Simulation summary

GAM gives Cd2Ge2P3As (C2) a unit-cell volume of 387.2 Å³, a number of atoms in the cell of 16 and a volume per atom of 24.20 Å³.

MACE-MPA-0 (machine-learned potential) gives rhombohedral ZnMgGeSiO₆ (No. 146) a unit-cell volume (hexagonal axes) of 290.0 Å³, a number of formula units Z of 3 and a volume per atom of 9.666 Å³.

PBE gives wurtzite InP (No. 186) a unit-cell volume of 105.7 Å³ and a number of formula units Z of 2.

HSE06 predicts that B3 BeSe has a unit-cell volume of 136.9 Å³, a number of formula units Z of 4 and a volume per atom of 17.11 Å³.

HSE06 gives rhombohedral Au₂GeSb (No. 166) a unit-cell volume (hexagonal axes, 12 atoms) of 253.1 Å³.

r²SCAN+rVV10 gives orthorhombic NiBaGe (No. 62) a unit-cell volume (Z = 4) of 296.6 Å³ and a volume per atom of 24.72 Å³.

vdW-DF3-opt2 predicts that PbCd3Se4 (Cm) has a unit-cell volume of 467.0 Å³ and a number of atoms in the cell of 16.

r2SCAN predicts that LiSbO3 (R-3c) has a unit-cell volume (hexagonal axes, 30 atoms) of 310.6 Å³.

MACE-MPA-0 (machine-learned potential) predicts that orthorhombic Pd₂PbO₃ (No. 65) has a unit-cell volume of 183.0 Å³, a number of formula units Z of 2 and a volume per atom of 15.25 Å³.

PBE0 gives orthorhombic CdTbCsSe₃ (No. 63) a unit-cell volume (Z = 4) of 777.8 Å³ and a volume per atom of 32.41 Å³.

PBE+U gives monoclinic MnCr₂Zn₂O₈ (No. 14) a unit-cell volume of 368.4 Å³, a number of formula units Z of 2 and a volume per atom of 14.17 Å³.

PBEsol gives trigonal YF₃ (No. 165) a unit-cell volume (24 atoms) of 271.9 Å³.